First-principles data

Q: What does r2SCAN meta-GGA give for NaSmAu5Al6 (I4mm, tetragonal) (remark: 4f moments left out)?
A: The net moment is 0.00 μB/formula unit.

Task: estimate the r2SCAN meta-GGA result for HfRuP (P-62m).
Answer: net moment 0.00 μB/formula unit

Q: What does r2SCAN meta-GGA give for Zr2ZnGa5 (I4/mmm, tetragonal)?
A: The net moment is 0.00 μB/formula unit.

Task: estimate the MS-PBEl result for MnFeGa2 (P4/mmm, tetragonal) (remark: other calculations of this phase find no net moment).
Answer: net moment 4.59 μB/formula unit

Task: estimate the r2SCAN+rVV10 result for L21 Rh2CuSn.
Answer: net moment 0.00 μB/formula unit

Q: What does r2SCAN meta-GGA give for Ba2NdAlO5 (P21, monoclinic) (remark: 4f moments left out)?
A: The net moment is 0.00 μB/formula unit.

Q: What does r2SCANh give for Ra2AcBiO6 (R-3, rhombohedral)?
A: The net moment is 0.00 μB/formula unit.

Q: What does r2SCAN+rVV10 give for Au2S3 (C2, monoclinic)?
A: The net moment is 0.00 μB/formula unit.